First-principles data

[DFT (r2SCAN)] Cu2Au4GaSb [#166]: ρλ along the worst axis = 15.0 ×10⁻¹⁶ Ω m²
[DFT (r2SCAN)] Ca6PtAg5 [#65]: ρλ along the worst axis = 11.6 ×10⁻¹⁶ Ω m²
[DFT (r2SCAN)] Cu7GaSi2 [#139]: ρλ along the worst axis = 21.1 ×10⁻¹⁶ Ω m²
[DFT (r2SCAN)] Zr2NiC [#63]: ρλ along the worst axis = 36.9 ×10⁻¹⁶ Ω m²
[DFT (r2SCAN)] Ti2CuSn [P4/mmm]: ρλ along the worst axis = 56.0 ×10⁻¹⁶ Ω m²
[DFT (r2SCAN)] TiMo2Si6 [#21]: ρλ along the worst axis = 37.8 ×10⁻¹⁶ Ω m²
[DFT (r2SCAN)] Y2Ni4InGe3 [#115]: ρλ along the worst axis = 17.9 ×10⁻¹⁶ Ω m²
[DFT (r2SCAN)] Sr2Pt3AuZn4 [#115]: ρλ along the worst axis = 32.8 ×10⁻¹⁶ Ω m²
[DFT (r2SCAN)] IrAuSb4 [#14]: ρλ along the worst axis = 71.4 ×10⁻¹⁶ Ω m²
[DFT (r2SCAN)] BaCu2 [#141]: ρλ along the worst axis = 26.0 ×10⁻¹⁶ Ω m²
[DFT (r2SCAN)] ZrIr3B2 [P6/mmm]: ρλ along the worst axis = 24.4 ×10⁻¹⁶ Ω m²
[DFT (r2SCAN)] ZrIr6Ga5 [#65]: ρλ along the worst axis = 25.7 ×10⁻¹⁶ Ω m²
[DFT (r2SCAN)] InHfS2 [R-3m]: ρλ along the worst axis = 78.2 ×10⁻¹⁶ Ω m²
[DFT (r2SCAN)] V2FeCo9 [#123]: ρλ along the worst axis = 16.4 ×10⁻¹⁶ Ω m², transport spin polarization P_t = -40 %
[DFT (r2SCAN)] Ba2Cu2Sn [#15]: ρλ along the worst axis = 411 ×10⁻¹⁶ Ω m²
[DFT (r2SCAN)] Ti6CoBi2 [#189]: ρλ along the worst axis = 104 ×10⁻¹⁶ Ω m²
[DFT (r2SCAN)] Nb3Fe5B2 [#127]: ρλ along the worst axis = 61.2 ×10⁻¹⁶ Ω m², transport spin polarization P_t = 13 %
[DFT (r2SCAN)] Mg6Pd2Zn [P-3m1]: ρλ along the worst axis = 17.4 ×10⁻¹⁶ Ω m²
[DFT (r2SCAN)] Ba5RhAu [#15]: ρλ along the worst axis = 91.8 ×10⁻¹⁶ Ω m²
[DFT (r2SCAN)] Y5Rh2Cu [#140]: ρλ along the worst axis = 32.4 ×10⁻¹⁶ Ω m²
[DFT (r2SCAN)] LaCuGa [C2/m]: ρλ along the worst axis = 24.2 ×10⁻¹⁶ Ω m²
[r2SCAN+rVV10] Sr2N [R-3m]: ρλ along the worst axis = 254 ×10⁻¹⁶ Ω m²
[DFT (r2SCAN)] Rh4AgZnGa2 [P4/mmm]: ρλ along the worst axis = 10.4 ×10⁻¹⁶ Ω m²
[DFT (r2SCAN)] Cu3AgIn [#12]: ρλ along the worst axis = 15.1 ×10⁻¹⁶ Ω m²